First-principles data

r²SCAN+rVV10 predicts that Rb$_{2}$B$_{2}$Se$_{7}$ [C2/c] has a mean Bader charge (Rb) of 0.82 e, a mean Bader charge (B) of 0.87 e and a mean Bader charge (Se) of -0.48 e.
r²SCAN predicts that BaMgNiGa$_{2}$ [P4/mmm] has a mean Bader charge (Ba) of 0.90 e, a mean Bader charge (Mg) of 1.29 e, a mean Bader charge (Ni) of -1.46 e and a mean Bader charge (Ga) of -0.36 e.
r²SCAN predicts that La$_{2}$Cr$_{2}$Ge$_{2}$N [C2/m] has a mean Bader charge (La) of 1.51 e, a mean Bader charge (Cr) of 0.62 e, a mean Bader charge (Ge) of -1.26 e and a mean Bader charge (N) of -1.74 e.
r²SCAN predicts that Zr$_{2}$AuIn [P4/mmm] has a mean Bader charge (Zr) of 1.16 e, a mean Bader charge (Au) of -1.43 e and a mean Bader charge (In) of -0.89 e.
r²SCAN gives Sr$_{2}$PdPt$_{4}$Ga$_{3}$ [P$\bar{4}$m2] a mean Bader charge (Sr) of 1.42 e, a mean Bader charge (Pd) of -0.29 e, a mean Bader charge (Pt) of -1.02 e and a mean Bader charge (Ga) of 0.51 e.
r²SCAN gives Sc$_{2}$Co$_{3}$Ge$_{5}$ [Cmc2$_{1}$] a mean Bader charge (Sc) of 1.55 e, a mean Bader charge (Co) of -0.54 e and a mean Bader charge (Ge) of -0.30 e.
r²SCAN+rVV10 predicts that LaAgSb [P63/mmc] has a mean Bader charge (La) of 1.54 e, a mean Bader charge (Ag) of -0.52 e and a mean Bader charge (Sb) of -1.02 e.
r²SCAN predicts that V$_{6}$CoAs [Pm$\bar{3}$] has a mean Bader charge (V) of 0.49 e, a mean Bader charge (Co) of -1.38 e and a mean Bader charge (As) of -1.53 e.
r²SCAN gives UCoAs2 [P4/nmm] a mean Bader charge (U) of 1.59 e, a mean Bader charge (Co) of -0.03 e and a mean Bader charge (As) of -0.78 e.
r²SCAN gives YPd$_{2}$Ge$_{2}$ [I4/mmm] a mean Bader charge (Y) of 1.78 e, a mean Bader charge (Pd) of -0.63 e and a mean Bader charge (Ge) of -0.25 e.
r²SCAN predicts that Mg$_{5}$PtAg$_{4}$ [P4/mmm] has a mean Bader charge (Mg) of 1.57 e, a mean Bader charge (Pt) of -2.02 e and a mean Bader charge (Ag) of -1.46 e.
r²SCAN+rVV10 gives WMoSe3S [P3m1] a mean Bader charge (W) of 1.32 e, a mean Bader charge (Mo) of 1.05 e, a mean Bader charge (Se) of -0.54 e and a mean Bader charge (S) of -0.75 e.
r²SCAN gives BaPo(BO$_{3}$)$_{2}$ [R$\bar{3}$] a mean Bader charge (Ba) of 1.69 e, a mean Bader charge (B) of 2.41 e, a mean Bader charge (Po) of 2.57 e and a mean Bader charge (O) of -1.51 e.
r²SCAN predicts that Zr$_{3}$Ru$_{4}$Ga [P4/mmm] has a mean Bader charge (Zr) of 1.57 e, a mean Bader charge (Ru) of -1.26 e and a mean Bader charge (Ga) of 0.33 e.
r²SCAN+rVV10 predicts that Rb$_{4}$La$_{3}$NpSe$_{8}$ [R$\bar{3}$m] has a mean Bader charge (Rb) of 0.79 e, a mean Bader charge (La) of 1.85 e, a mean Bader charge (Np) of 1.82 e and a mean Bader charge (Se) of -1.32 e.
r²SCAN+rVV10 gives C30H30N8O6 [P-1] a mean Bader charge (C) of 0.39 e, a mean Bader charge (H) of 0.14 e, a mean Bader charge (O) of -1.24 e and a mean Bader charge (N) of -1.07 e.
r²SCAN gives La$_{2}$Ag$_{3}$Au$_{4}$ [Fmmm] a mean Bader charge (La) of 1.62 e, a mean Bader charge (Ag) of -0.17 e and a mean Bader charge (Au) of -0.68 e.
r²SCAN gives NiCu$_{14}$Sn [Amm2] a mean Bader charge (Ni) of -0.17 e, a mean Bader charge (Cu) of -0.01 e and a mean Bader charge (Sn) of 0.38 e.
r²SCAN+rVV10 predicts that CaC$_{8}$O$_{4}$F$_{4}$·4H$_{2}$O [P2$_{1}$/m] has a mean Bader charge (Ca) of 1.68 e, a mean Bader charge (H) of 0.63 e, a mean Bader charge (C) of 0.76 e, a mean Bader charge (O) of -1.27 e and a mean Bader charge (F) of -0.67 e.
r²SCAN+U predicts that La$_{3}$CrTi$_{3}$O$_{12}$ [P1] has a mean Bader charge (La) of 2.16 e, a mean Bader charge (Cr) of 1.89 e, a mean Bader charge (Ti) of 2.37 e and a mean Bader charge (O) of -1.29 e.
r²SCAN gives V$_{3}$WIr$_{4}$ [Pmmm] a mean Bader charge (V) of 1.19 e, a mean Bader charge (W) of 0.85 e and a mean Bader charge (Ir) of -1.10 e.
r²SCAN gives MgIn(BO3)2 [R-3] a mean Bader charge (Mg) of 1.78 e, a mean Bader charge (In) of 2.06 e, a mean Bader charge (B) of 2.42 e and a mean Bader charge (O) of -1.45 e.
r²SCAN gives MgPtAs [F$\bar{4}$3m] a mean Bader charge (Mg) of 1.63 e, a mean Bader charge (Pt) of -1.39 e and a mean Bader charge (As) of -0.24 e.
r²SCAN gives Fe2Pd3Cu [P4/mmm] a mean Bader charge (Fe) of 0.62 e, a mean Bader charge (Pd) of -0.48 e and a mean Bader charge (Cu) of 0.20 e.